Simulation summary

Crystal; Space group; Theory; Result
trigonal CoRhAl; P3m1; SevenNet-0 (machine-learned potential); "unit cell volume 40.50 Å³; number of atoms in the cell 3"
monoclinic TaNbN₂; Pc; PET-MAD-S 1.6 (machine-learned potential); "unit cell volume 86.74 Å³; number of atoms in the cell 8"
monoclinic Ti₂V₃C₄; C2/m; DFT (LDA); unit cell volume (Z = 2) 176.6 Å³
monoclinic Pd₄Au₃Zn₂; C2/m; DFT (r2SCAN); "unit cell volume (18 atoms) 278.5 Å³; volume per atom 15.47 Å³"
Cd4HgTe5; R3m; Stillinger-Weber (force field); "unit cell volume (hexagonal axes) 1018 Å³; number of atoms in the cell 30; volume per atom 33.93 Å³"
CaPdS2O; Cmcm; r2SCAN+D3(BJ)-ATM; "unit cell volume 344.7 Å³; number of atoms in the cell 20; volume per atom 17.23 Å³"
wurtzite MgTe; P6₃mc; LAK; unit cell volume (4 atoms) 138.8 Å³
trigonal MgZnO₂; P3m1; PET-MAD-S 1.6 (machine-learned potential); "unit cell volume 47.16 Å³; number of atoms in the cell 4; volume per atom 11.79 Å³"
monoclinic Si₂Se₂SO; C2; DFT (r2SCAN); "unit cell volume 270.8 Å³; number of atoms in the cell 12"
cubic ZrNi₂As; Fm-3m; DFT (PBE); "unit cell volume 231.7 Å³; number of atoms in the cell 16"
orthorhombic BaLaAuSe₂S; Cmcm; r2SCAN+rVV10; unit cell volume (Z = 4) 649.0 Å³
monoclinic Ge₂BiSbTe₄Se; Cm; DFT (PBEsol); unit cell volume (Z = 2) 534.6 Å³
BiSI; P-3m1; r2SCAN+rVV10; "unit cell volume (Z = 2) 196.1 Å³; volume per atom 32.69 Å³"
monoclinic Hg₈S₆TeSe; Pm; SevenNet-0 (machine-learned potential); "unit cell volume 458.7 Å³; number of formula units Z 1"
tetragonal GaAsS₄; I-4; DFT (PBEsol); unit cell volume (Z = 2) 279.1 Å³
hexagonal MoP; P6₃/mmc; MACE-MPA-0 (machine-learned potential); "unit cell volume 113.3 Å³; number of formula units Z 4"
monoclinic Na₁₀LiCuAs₄; P2/m; DFT (PBEsol); "unit cell volume 366.4 Å³; number of atoms in the cell 16"
Rb2OsO4; P-62m; DFT (r2SCAN); "unit cell volume (7 atoms) 124.6 Å³; volume per atom 17.80 Å³"
trigonal Cd₄SSe₂Te; P3m1; DFT (PBEsol); "unit cell volume 229.3 Å³; number of formula units Z 1; volume per atom 28.66 Å³"
YLuTa2O8; P2; MACE-MPA-0+D3(BJ) (machine-learned potential); "unit cell volume 145.4 Å³; number of formula units Z 1"
trigonal InGa₂BAs₄; P3m1; DFT (r2SCAN); unit cell volume (Z = 1) 174.8 Å³
Pb4VSb3O13; Cm; r2SCAN+U; "unit cell volume 580.4 Å³; number of atoms in the cell 42"
trigonal La₆Ti₃S₁₄; P3; DFT (r2SCAN); unit cell volume (23 atoms) 549.5 Å³
hexagonal Sc₆CuTeSe; P-6; DFT (PBEsol); "unit cell volume (Z = 1) 181.4 Å³; volume per atom 20.15 Å³"
monoclinic Si; C2/m; DFT (PBEsol); "unit cell volume (12 atoms) 258.3 Å³; volume per atom 21.52 Å³"
triclinic H₃PO₂Cl; P1; r2SCAN+D4; "unit cell volume (Z = 2) 180.2 Å³; volume per atom 12.87 Å³"
hexagonal Ca₂Cu₂AsSb; P-6m2; DFT (LDA); "unit cell volume 122.6 Å³; number of formula units Z 1"
tetragonal Mn₃Cu₃HgAl₅; P4mm; MACE-MPA-0 (machine-learned potential); "unit cell volume 164.9 Å³; number of atoms in the cell 12"
InOBr; Pmmn; HSE06+D3; unit cell volume (6 atoms) 124.3 Å³
K3AgF4; I4/mmm; DFT (r2SCAN); "unit cell volume (Z = 2) 282.6 Å³; volume per atom 17.66 Å³"
monoclinic WReS₂Se₂; Pm; DFT (LDA); "unit cell volume 215.6 Å³; number of formula units Z 2; volume per atom 17.96 Å³"
monoclinic ThZr₂O₆; C2/m; DFT (r2SCAN); "unit cell volume 264.8 Å³; number of atoms in the cell 18; volume per atom 14.71 Å³"